Calculated properties

At the r2SCAN level, W–Ni–B–P glass (33 at.% W, 25 at.% Ni, 17 at.% B and 25 at.% P) (remark: a learned potential made the glass) shows a constant-volume specific heat (harmonic approximation, 500 K) of 0.275 J/(g K) and a constant-volume specific heat (harmonic approximation, 600 K) of 0.280 J/(g K).
According to r²SCAN+rVV10, Al-Si-O-N glass (cation ratio Al:Si = 51:49, N/(N+O) = 0.22) (remark: a learned potential made the glass) has a constant-volume specific heat (harmonic approximation, 100 K) of 0.226 J/(g K), a constant-volume specific heat (harmonic approximation, 150 K) of 0.389 J/(g K), a constant-volume specific heat (harmonic approximation, 200 K) of 0.531 J/(g K), a constant-volume specific heat (harmonic approximation, 250 K) of 0.652 J/(g K), a constant-volume specific heat (harmonic approximation, 300 K) of 0.750 J/(g K) and a constant-volume specific heat (harmonic approximation, 400 K) of 0.895 J/(g K).
According to r²SCAN+rVV10, amorphous Sb47Se29Te24 (remark: a learned potential made the glass) has a constant-volume specific heat (harmonic approximation, 500 K) of 0.223 J/(g K) and a constant-volume specific heat (harmonic approximation, 600 K) of 0.224 J/(g K).
According to r2SCAN, non-crystalline Co–Nb–Si (68 at.% Co, 16 at.% Nb and 16 at.% Si) (remark: a learned potential made the glass) has a constant-volume specific heat (harmonic approximation, 500 K) of 0.405 J/(g K) and a constant-volume specific heat (harmonic approximation, 600 K) of 0.409 J/(g K).
At the r²SCAN+rVV10 level, amorphous Ti60Bi40 oxide (remark: a learned potential made the glass) shows a constant-volume specific heat (harmonic approximation, 100 K) of 0.168 J/(g K), a constant-volume specific heat (harmonic approximation, 150 K) of 0.246 J/(g K), a constant-volume specific heat (harmonic approximation, 200 K) of 0.306 J/(g K), a constant-volume specific heat (harmonic approximation, 250 K) of 0.350 J/(g K), a constant-volume specific heat (harmonic approximation, 300 K) of 0.382 J/(g K) and a constant-volume specific heat (harmonic approximation, 400 K) of 0.422 J/(g K).
At the r²SCAN+rVV10 level, Al0.61La0.25Zr0.14Ox glass (remark: a learned potential made the glass) shows a constant-volume specific heat (harmonic approximation, 500 K) of 0.623 J/(g K) and a constant-volume specific heat (harmonic approximation, 600 K) of 0.649 J/(g K).
At the r²SCAN+rVV10 level, Al0.46La0.36Hf0.18Ox glass (remark: a learned potential made the glass) shows a constant-volume specific heat (harmonic approximation, 500 K) of 0.475 J/(g K) and a constant-volume specific heat (harmonic approximation, 600 K) of 0.492 J/(g K).
At the r²SCAN+rVV10 level, Si0.52B0.24P0.17Zn0.07Ox glass (remark: a learned potential made the glass) shows a constant-volume specific heat (harmonic approximation, 500 K) of 0.962 J/(g K) and a constant-volume specific heat (harmonic approximation, 600 K) of 1.03 J/(g K).
According to r2SCAN, non-crystalline W–Ti (78 at.% W and 22 at.% Ti) (remark: a learned potential made the glass; some cells are partly ordered) has a constant-volume specific heat (harmonic approximation, 100 K) of 0.109 J/(g K), a constant-volume specific heat (harmonic approximation, 150 K) of 0.133 J/(g K), a constant-volume specific heat (harmonic approximation, 200 K) of 0.144 J/(g K), a constant-volume specific heat (harmonic approximation, 250 K) of 0.150 J/(g K), a constant-volume specific heat (harmonic approximation, 300 K) of 0.154 J/(g K) and a constant-volume specific heat (harmonic approximation, 400 K) of 0.157 J/(g K).
At the r²SCAN+rVV10 level, As–Se–S glass (43 at.% As, 17 at.% Se and 40 at.% S) (remark: a learned potential made the glass) shows a constant-volume specific heat (harmonic approximation, 500 K) of 0.413 J/(g K) and a constant-volume specific heat (harmonic approximation, 600 K) of 0.417 J/(g K).
According to r²SCAN+rVV10, SiTeOx glass (Si:Te = 50:50) (remark: a learned potential made the glass) has a constant-volume specific heat (harmonic approximation, 100 K) of 0.203 J/(g K), a constant-volume specific heat (harmonic approximation, 150 K) of 0.294 J/(g K), a constant-volume specific heat (harmonic approximation, 200 K) of 0.366 J/(g K), a constant-volume specific heat (harmonic approximation, 250 K) of 0.422 J/(g K), a constant-volume specific heat (harmonic approximation, 300 K) of 0.468 J/(g K) and a constant-volume specific heat (harmonic approximation, 400 K) of 0.532 J/(g K).
According to r²SCAN+rVV10, amorphous Ge24Sb15Se40Te21 (remark: a learned potential made the glass) has a constant-volume specific heat (harmonic approximation, 100 K) of 0.196 J/(g K), a constant-volume specific heat (harmonic approximation, 150 K) of 0.228 J/(g K), a constant-volume specific heat (harmonic approximation, 200 K) of 0.242 J/(g K), a constant-volume specific heat (harmonic approximation, 250 K) of 0.250 J/(g K), a constant-volume specific heat (harmonic approximation, 300 K) of 0.254 J/(g K) and a constant-volume specific heat (harmonic approximation, 400 K) of 0.259 J/(g K).
According to r²SCAN+rVV10, Ti0.57Ta0.23Pb0.12Si0.08Ox glass (remark: a learned potential made the glass) has a constant-volume specific heat (harmonic approximation, 500 K) of 0.509 J/(g K) and a constant-volume specific heat (harmonic approximation, 600 K) of 0.529 J/(g K).
According to r²SCAN+rVV10, amorphous Si65Ge15B11La9 oxide (remark: a learned potential made the glass) has a constant-volume specific heat (harmonic approximation, 100 K) of 0.241 J/(g K), a constant-volume specific heat (harmonic approximation, 150 K) of 0.360 J/(g K), a constant-volume specific heat (harmonic approximation, 200 K) of 0.458 J/(g K), a constant-volume specific heat (harmonic approximation, 250 K) of 0.540 J/(g K), a constant-volume specific heat (harmonic approximation, 300 K) of 0.608 J/(g K) and a constant-volume specific heat (harmonic approximation, 400 K) of 0.713 J/(g K).
At the r2SCAN level, non-crystalline Fe–Ni–B (46 at.% Fe, 39 at.% Ni and 15 at.% B) (remark: a learned potential made the glass; some cells are partly ordered) shows a constant-volume specific heat (harmonic approximation, 500 K) of 0.471 J/(g K) and a constant-volume specific heat (harmonic approximation, 600 K) of 0.477 J/(g K).
According to r²SCAN+rVV10, Hf0.62Al0.38Ox glass (remark: a learned potential made the glass) has a constant-volume specific heat (harmonic approximation, 100 K) of 0.128 J/(g K), a constant-volume specific heat (harmonic approximation, 150 K) of 0.198 J/(g K), a constant-volume specific heat (harmonic approximation, 200 K) of 0.256 J/(g K), a constant-volume specific heat (harmonic approximation, 250 K) of 0.302 J/(g K), a constant-volume specific heat (harmonic approximation, 300 K) of 0.336 J/(g K) and a constant-volume specific heat (harmonic approximation, 400 K) of 0.382 J/(g K).